La₃YCu₂ [No. 26] / r2SCAN / mean Bader charge (La): 0.84 e / mean Bader charge (Y): 1.22 e / mean Bader charge (Cu): -1.87 e
ScPSe₂S₂ [No. 2] / r2SCAN+rVV10 / mean Bader charge (Sc): 1.83 e / mean Bader charge (P): 0.98 e / mean Bader charge (Se): -0.53 e / mean Bader charge (S): -0.88 e
Ca4Al2Si2O11 [C2] / r2SCAN / mean Bader charge (Ca): 1.61 e / mean Bader charge (Al): 2.60 e / mean Bader charge (Si): 3.31 e / mean Bader charge (O): -1.66 e
SnF₃ [No. 2] / r2SCAN+rVV10 / mean Bader charge (Sn): 2.26 e / mean Bader charge (F): -0.75 e